Calculated properties

CuO4TiZn (Imma) by r2SCAN → volume of the unit cell (Z = 4) 301.0 Å³
Au3Cu2Pd2Si3 (P2/m) by PET-OMat-S (machine-learned potential) → unit cell volume (10 atoms) 157.9 Å³
Ba4CdSn4Zn3 (Imm2) by MACE-MPA-0 (machine-learned potential) → conventional cell volume 791.0 Å³, number of atoms in the cell 24
Pb3S4Zn (Pm-3m) by SevenNet-l3i5 (machine-learned potential) → cell volume (Z = 1) 199.6 Å³, volume per atom 24.94 Å³
GeSiO4 (Cmmm) by PBEsol → unit-cell volume (12 atoms) 103.5 Å³, volume per atom 8.623 Å³
Pd13Zn3 (I4/mmm) by r2SCAN → volume of the conventional unit cell 468.2 Å³, number of atoms in the cell 32
B2Lu2O7Sr (Pnma) by r2SCAN → volume of the unit cell 653.8 Å³, number of atoms in the cell 48
NaScSe2 (R-3m) by PET-OMAD-S (machine-learned potential) → conventional cell volume (hexagonal axes) 269.5 Å³, number of atoms in the cell 12
BiO5Ru (C2/c) by r2SCAN+rVV10 → conventional cell volume (28 atoms) 361.8 Å³
MoTaN2 (P4/mmm) by PET-OMAD-S (machine-learned potential) → volume of the conventional unit cell 40.86 Å³, number of formula units Z 1, volume per atom 10.22 Å³
InMnRh2 (P4/mmm) by PBEsol → cell volume 59.52 Å³, number of atoms in the cell 4
alumina (Cmc2_1) by PBEsol → unit-cell volume (Z = 4) 266.3 Å³
anti-Ruddlesden–Popper As2Ca4O by r2SCAN+rVV10 → unit cell volume 313.2 Å³, number of formula units Z 2
calcium tungstate (P2/c) by r2SCAN → conventional cell volume (12 atoms) 152.5 Å³, volume per atom 12.71 Å³
C4Si2TaW (P3m1) by PBEsol → conventional cell volume (8 atoms) 93.97 Å³, volume per atom 11.75 Å³
ZnSnN2 (R3m) by PBEsol+D3(BJ) → conventional cell volume (hexagonal axes) 158.1 Å³, number of atoms in the cell 12
AgGa2AsSe2 (I-4m2) by r2SCAN → cell volume 290.6 Å³, number of formula units Z 2
C15 PuRh2 by PET-OMat-S (machine-learned potential) → unit cell volume (24 atoms) 418.9 Å³
scheelite-type hafnium silicate (I4_1/a) by PET-OMAD-S+D3(BJ) (machine-learned potential) → cell volume V (24 atoms) 227.6 Å³
Hg2Li10S7 (Fmm2) by HSEsol → volume of the conventional unit cell 1335 Å³, number of atoms in the cell 76
Al4Ti (I4/mmm) by PBEsol → unit-cell volume 160.4 Å³, number of formula units Z 2
Cu3In (I4/mmm) by TM → unit cell volume 108.5 Å³, number of formula units Z 2, volume per atom 13.56 Å³
S4SiSr2 (P2_1/m) by PBEsol → unit cell volume (14 atoms) 331.7 Å³, volume per atom 23.69 Å³
SrTiO3 (Imma) by mBEEF → unit cell volume 240.4 Å³, number of atoms in the cell 20
N4SiTa3 (Pm-3m) by r2SCAN → volume of the conventional unit cell (Z = 1) 84.72 Å³
BiPRh2S2 (P2_1) by PBEsol → unit cell volume (Z = 2) 205.1 Å³
MoNi2Si2 (Cmc2_1) by r2SCAN → cell volume V (Z = 4) 256.2 Å³
1T-platinum disulfide by r2SCAN+rVV10 → unit cell volume (Z = 1) 56.01 Å³, volume per atom 18.67 Å³
AuIn2PtTi2 (P-6m2) by BEEF-vdW → cell volume V 111.3 Å³, number of formula units Z 1
Pb3Zn2SeTe4 (C2/m) by r2SCAN → unit-cell volume (Z = 2) 646.0 Å³, volume per atom 32.30 Å³
In2Ga2SeTe3 (Fmm2) by PET-OMat-S (machine-learned potential) → unit-cell volume 972.0 Å³, number of atoms in the cell 32
W2Pt4CuNi (P4/nmm) by r2SCAN → unit cell volume 227.9 Å³, number of formula units Z 2